Computed values

Formula; Space group; Case; Method; Surface ionisation energy [eV]
monoclinic LaCO(001) surface; C2/m, monoclinic; terminated by O over La, from the bulk band edges; r²SCAN; 5.4